Calculated properties

| crystal | symmetry | functional | result |
|---|---|---|---|
| YRh4Sn3 | R-3m | DFT-r2SCAN | plasma frequency 4.17 eV; r.m.s. Fermi speed 5.38 ×10⁵ m/s; ρλ 16.3 ×10⁻¹⁶ Ω m²; minimum plasma energy ħω_p 3.18 eV; ωp,max 4.58 eV; resistivity × MFP along the best axis 13.5 ×10⁻¹⁶ Ω m² |
| BaPdAs | P-6m2 | r2SCAN+rVV10 | plasma frequency 4.34 eV; r.m.s. Fermi speed 6.24 ×10⁵ m/s; ρλ 17.9 ×10⁻¹⁶ Ω m²; minimum plasma energy ħω_p 1.25 eV; ωp,max 5.24 eV; resistivity × MFP along the best axis 12.7 ×10⁻¹⁶ Ω m² |
| Nb2PtSe6 | C2/m | r2SCAN+rVV10 | plasma frequency 2.10 eV; r.m.s. Fermi speed 3.25 ×10⁵ m/s; ρλ 38.8 ×10⁻¹⁶ Ω m²; minimum plasma energy ħω_p 1.25 eV; ωp,max 2.88 eV; resistivity × MFP along the best axis 22.1 ×10⁻¹⁶ Ω m² |
| ZrCuAu | P-6m2 | DFT-r2SCAN | plasma frequency 4.95 eV; r.m.s. Fermi speed 5.23 ×10⁵ m/s; ρλ 11.3 ×10⁻¹⁶ Ω m²; minimum plasma energy ħω_p 4.57 eV; ωp,max 5.62 eV; resistivity × MFP along the best axis 8.28 ×10⁻¹⁶ Ω m² |
| TaPd3Au | C2/m | DFT-r2SCAN | plasma frequency 3.24 eV; r.m.s. Fermi speed 3.99 ×10⁵ m/s; ρλ 21.0 ×10⁻¹⁶ Ω m²; minimum plasma energy ħω_p 2.36 eV; ωp,max 3.99 eV; resistivity × MFP along the best axis 14.7 ×10⁻¹⁶ Ω m² |
| La2Ru7B8 | P42/m | DFT-r2SCAN | plasma frequency 1.49 eV; r.m.s. Fermi speed 3.08 ×10⁵ m/s; ρλ 83.4 ×10⁻¹⁶ Ω m²; minimum plasma energy ħω_p 0.83 eV; ωp,max 2.31 eV; resistivity × MFP along the best axis 41.5 ×10⁻¹⁶ Ω m² |
| CaZnIn4 | Cmcm | DFT-r2SCAN | plasma frequency 5.22 eV; r.m.s. Fermi speed 8.22 ×10⁵ m/s; ρλ 16.1 ×10⁻¹⁶ Ω m²; minimum plasma energy ħω_p 4.98 eV; ωp,max 5.61 eV; resistivity × MFP along the best axis 14.8 ×10⁻¹⁶ Ω m² |
| Y6AgGa2 | Immm | DFT-r2SCAN | plasma frequency 1.28 eV; r.m.s. Fermi speed 1.75 ×10⁵ m/s; ρλ 59.0 ×10⁻¹⁶ Ω m²; minimum plasma energy ħω_p 1.01 eV; ωp,max 1.67 eV; resistivity × MFP along the best axis 40.7 ×10⁻¹⁶ Ω m² |
| Pd5Cu2Au | I4/mmm | DFT-r2SCAN | plasma frequency 5.59 eV; r.m.s. Fermi speed 4.63 ×10⁵ m/s; ρλ 8.36 ×10⁻¹⁶ Ω m²; minimum plasma energy ħω_p 5.39 eV; ωp,max 5.68 eV; resistivity × MFP along the best axis 8.13 ×10⁻¹⁶ Ω m² |
| Y2MnAg | P4/mmm | DFT-r2SCAN | plasma frequency 4.35 eV; r.m.s. Fermi speed 4.66 ×10⁵ m/s; ρλ 13.5 ×10⁻¹⁶ Ω m²; minimum plasma energy ħω_p 4.28 eV; ωp,max 4.47 eV; resistivity × MFP along the best axis 11.9 ×10⁻¹⁶ Ω m² |
| ErRuSi | Pnma | DFT-r2SCAN | plasma frequency 3.06 eV; r.m.s. Fermi speed 2.89 ×10⁵ m/s; ρλ 16.5 ×10⁻¹⁶ Ω m²; minimum plasma energy ħω_p 2.13 eV; ωp,max 3.83 eV; resistivity × MFP along the best axis 11.6 ×10⁻¹⁶ Ω m² |
| BaAsSe3 | Pna21 | r2SCAN+rVV10 | plasma frequency 1.59 eV; r.m.s. Fermi speed 3.49 ×10⁵ m/s; ρλ 75.1 ×10⁻¹⁶ Ω m²; minimum plasma energy ħω_p 0.35 eV; ωp,max 2.68 eV; resistivity × MFP along the best axis 27.1 ×10⁻¹⁶ Ω m² |
| Sr2Mg3Au6 | R-3c | DFT-r2SCAN | plasma frequency 3.74 eV; r.m.s. Fermi speed 5.78 ×10⁵ m/s; ρλ 21.6 ×10⁻¹⁶ Ω m²; minimum plasma energy ħω_p 3.61 eV; ωp,max 3.97 eV; resistivity × MFP along the best axis 19.9 ×10⁻¹⁶ Ω m² |
| Ag12Zn3Al | P4/mmm | DFT-r2SCAN | plasma frequency 7.52 eV; r.m.s. Fermi speed 11.5 ×10⁵ m/s; ρλ 10.4 ×10⁻¹⁶ Ω m²; minimum plasma energy ħω_p 7.31 eV; ωp,max 7.62 eV; resistivity × MFP along the best axis 10.0 ×10⁻¹⁶ Ω m² |
| CePdGa5 | P4/mmm | DFT-r2SCAN | plasma frequency 3.90 eV; r.m.s. Fermi speed 4.81 ×10⁵ m/s; ρλ 17.2 ×10⁻¹⁶ Ω m²; minimum plasma energy ħω_p 2.28 eV; ωp,max 4.50 eV; resistivity × MFP along the best axis 13.4 ×10⁻¹⁶ Ω m² |
| Zr3NiSb7 | Pnma | DFT-r2SCAN | plasma frequency 1.99 eV; r.m.s. Fermi speed 3.48 ×10⁵ m/s; ρλ 47.9 ×10⁻¹⁶ Ω m²; minimum plasma energy ħω_p 0.79 eV; ωp,max 2.72 eV; resistivity × MFP along the best axis 26.2 ×10⁻¹⁶ Ω m² |
| HfMo2Al2 | P4/mbm | DFT-r2SCAN | plasma frequency 2.20 eV; r.m.s. Fermi speed 3.07 ×10⁵ m/s; ρλ 32.8 ×10⁻¹⁶ Ω m²; minimum plasma energy ħω_p 2.00 eV; ωp,max 2.55 eV; resistivity × MFP along the best axis 23.1 ×10⁻¹⁶ Ω m² |
| NbMo2 | I4/mmm | DFT-r2SCAN | plasma frequency 7.22 eV; r.m.s. Fermi speed 8.59 ×10⁵ m/s; ρλ 8.58 ×10⁻¹⁶ Ω m²; minimum plasma energy ħω_p 6.69 eV; ωp,max 7.47 eV; resistivity × MFP along the best axis 8.08 ×10⁻¹⁶ Ω m² |
| AgBiIn4Se8 | R3m | r2SCAN+rVV10 | plasma frequency 0.28 eV; r.m.s. Fermi speed 2.04 ×10⁵ m/s; minimum plasma energy ħω_p 0.28 eV; ωp,max 0.29 eV |
| RhHfTe4 | P2/m | r2SCAN+rVV10 | plasma frequency 2.70 eV; r.m.s. Fermi speed 4.44 ×10⁵ m/s; ρλ 32.0 ×10⁻¹⁶ Ω m²; minimum plasma energy ħω_p 1.06 eV; ωp,max 3.72 eV; resistivity × MFP along the best axis 18.3 ×10⁻¹⁶ Ω m² |
| NdPtSn | P-62m | DFT-r2SCAN | plasma frequency 2.53 eV; r.m.s. Fermi speed 4.45 ×10⁵ m/s; ρλ 35.1 ×10⁻¹⁶ Ω m²; minimum plasma energy ħω_p 2.03 eV; ωp,max 3.32 eV; resistivity × MFP along the best axis 20.4 ×10⁻¹⁶ Ω m² |
| Hf3ZrN2 | P-3m1 | DFT-r2SCAN | plasma frequency 3.20 eV; r.m.s. Fermi speed 2.92 ×10⁵ m/s; ρλ 15.1 ×10⁻¹⁶ Ω m²; minimum plasma energy ħω_p 3.18 eV; ωp,max 3.24 eV; resistivity × MFP along the best axis 14.2 ×10⁻¹⁶ Ω m² |
| ScIrSb | Pnma | DFT-r2SCAN | plasma frequency 3.49 eV; r.m.s. Fermi speed 4.71 ×10⁵ m/s; ρλ 20.2 ×10⁻¹⁶ Ω m²; minimum plasma energy ħω_p 2.61 eV; ωp,max 4.67 eV; resistivity × MFP along the best axis 11.2 ×10⁻¹⁶ Ω m² |
| Pd4Cu3In | I4/mmm | DFT-r2SCAN | plasma frequency 5.55 eV; r.m.s. Fermi speed 8.16 ×10⁵ m/s; ρλ 13.8 ×10⁻¹⁶ Ω m²; minimum plasma energy ħω_p 5.28 eV; ωp,max 6.06 eV; resistivity × MFP along the best axis 11.7 ×10⁻¹⁶ Ω m² |
| Sr5Mg4Ga4 | I4/m | DFT-r2SCAN | plasma frequency 2.69 eV; r.m.s. Fermi speed 3.50 ×10⁵ m/s; ρλ 26.2 ×10⁻¹⁶ Ω m²; minimum plasma energy ħω_p 2.12 eV; ωp,max 3.56 eV; resistivity × MFP along the best axis 16.0 ×10⁻¹⁶ Ω m² |
| MoPd2Pt3 | Cmmm | DFT-r2SCAN | plasma frequency 4.25 eV; r.m.s. Fermi speed 3.74 ×10⁵ m/s; ρλ 11.3 ×10⁻¹⁶ Ω m²; minimum plasma energy ħω_p 3.42 eV; ωp,max 4.62 eV; resistivity × MFP along the best axis 9.79 ×10⁻¹⁶ Ω m² |
| CoThI | P-3m1 | r2SCAN+rVV10 | plasma frequency 1.23 eV; r.m.s. Fermi speed 2.63 ×10⁵ m/s; ρλ 90.6 ×10⁻¹⁶ Ω m²; minimum plasma energy ħω_p 0.28 eV; ωp,max 1.49 eV; resistivity × MFP along the best axis 61.7 ×10⁻¹⁶ Ω m² |
| Ta2MoZn | P4/mmm | DFT-r2SCAN | plasma frequency 3.58 eV; r.m.s. Fermi speed 5.21 ×10⁵ m/s; ρλ 20.8 ×10⁻¹⁶ Ω m²; minimum plasma energy ħω_p 3.55 eV; ωp,max 3.63 eV; resistivity × MFP along the best axis 20.4 ×10⁻¹⁶ Ω m² |
| La6Zn2Al | Immm | DFT-r2SCAN | plasma frequency 1.81 eV; r.m.s. Fermi speed 1.78 ×10⁵ m/s; ρλ 29.2 ×10⁻¹⁶ Ω m²; minimum plasma energy ħω_p 1.79 eV; ωp,max 1.83 eV; resistivity × MFP along the best axis 29.0 ×10⁻¹⁶ Ω m² |
| HfPd2Au4 | C2/m | DFT-r2SCAN | plasma frequency 4.44 eV; r.m.s. Fermi speed 5.81 ×10⁵ m/s; ρλ 15.3 ×10⁻¹⁶ Ω m²; minimum plasma energy ħω_p 3.78 eV; ωp,max 4.81 eV; resistivity × MFP along the best axis 13.1 ×10⁻¹⁶ Ω m² |
| Cu2Ag5Zn4 | C2/m | DFT-r2SCAN | plasma frequency 7.55 eV; r.m.s. Fermi speed 11.4 ×10⁵ m/s; ρλ 10.4 ×10⁻¹⁶ Ω m²; minimum plasma energy ħω_p 7.47 eV; ωp,max 7.67 eV; resistivity × MFP along the best axis 9.86 ×10⁻¹⁶ Ω m² |
| La6RuIr2Pt | R3 | DFT-r2SCAN | plasma frequency 2.46 eV; r.m.s. Fermi speed 4.05 ×10⁵ m/s; ρλ 34.1 ×10⁻¹⁶ Ω m²; minimum plasma energy ħω_p 2.35 eV; ωp,max 2.67 eV; resistivity × MFP along the best axis 29.9 ×10⁻¹⁶ Ω m² |